Computed values

Q: What does r²SCAN+rVV10 give for BaSrMgAsP (space group Cmc21) (at 300 K)?
A: The 100 × F_cubic/F_harmonic at classical thermal displacements is 18, the percentage share of four-phonon interactions in the scattering of heat-conducting phonons is 4 and the percentage of lattice thermal conductivity from wave-like tunnelling is 3.

Q: What does DFT-r2SCAN give for LaHO (space group P4/nmm, No. 129) (at T = 600 K)?
A: The 100 × F_cubic/F_harmonic at classical thermal displacements is 23, the percentage share of four-phonon interactions in the scattering of heat-conducting phonons is 6 and the percentage of lattice thermal conductivity from wave-like tunnelling is 10.

Q: What does r²SCAN+U give for Na3Fe(PO4)2 (space group C2/c) (at 300 K)?
A: The 100 × F_cubic/F_harmonic at classical thermal displacements is 14, the percentage share of four-phonon interactions in the scattering of heat-conducting phonons is 25 and the percentage of lattice thermal conductivity from wave-like tunnelling is 35.

Task: estimate the r²SCAN+U result for sarcopside-type Co3(PO4)2 (space group P2_1/c, No. 14) (at T = 300 K).
Answer: 100 × F_cubic/F_harmonic at classical thermal displacements 14, percentage share of four-phonon interactions in the scattering of heat-conducting phonons 7 and percentage of lattice thermal conductivity from wave-like tunnelling 9

Task: estimate the DFT-r2SCAN result for BaSm2PdO5 (space group P4/mbm, No. 127) (at T = 300 K).
Answer: 100 × F_cubic/F_harmonic at classical thermal displacements 15, percentage share of four-phonon interactions in the scattering of heat-conducting phonons 10 and percentage of lattice thermal conductivity from wave-like tunnelling 13

Task: estimate the r²SCAN+U result for BaNi(SO4)2 (space group C2/m, No. 12) (at T = 300 K).
Answer: 100 × F_cubic/F_harmonic at classical thermal displacements 13

Q: What does DFT-r2SCAN give for YWN3 (space group P21/m) (at 300 K)?
A: The 100 × F_cubic/F_harmonic at classical thermal displacements is 13, the percentage share of four-phonon interactions in the scattering of heat-conducting phonons is 4 and the percentage of lattice thermal conductivity from wave-like tunnelling is 3.

Task: estimate the DFT-r2SCAN result for α-LaSc3(BO3)4 (at T = 300 K).
Answer: 100 × F_cubic/F_harmonic at classical thermal displacements 13, percentage share of four-phonon interactions in the scattering of heat-conducting phonons 20 and percentage of lattice thermal conductivity from wave-like tunnelling 23

Task: estimate the r²SCAN+rVV10 result for RbKCd2P2 (space group P-3m1) (at 300 K).
Answer: 100 × F_cubic/F_harmonic at classical thermal displacements 22, percentage share of four-phonon interactions in the scattering of heat-conducting phonons 27 and percentage of lattice thermal conductivity from wave-like tunnelling 4

Q: What does DFT-r2SCAN give for LaOS (space group Cmce, No. 64) (at T = 600 K)?
A: The 100 × F_cubic/F_harmonic at classical thermal displacements is 23, the percentage share of four-phonon interactions in the scattering of heat-conducting phonons is 10 and the percentage of lattice thermal conductivity from wave-like tunnelling is 11.

Q: What does r²SCAN+U give for Mn2(SO4)3 (space group R-3, No. 148) (at T = 600 K)?
A: The 100 × F_cubic/F_harmonic at classical thermal displacements is 20.

Task: estimate the DFT-r2SCAN result for K2Pd(SO4)2 (space group P-1, No. 2) (at T = 300 K).
Answer: 100 × F_cubic/F_harmonic at classical thermal displacements 15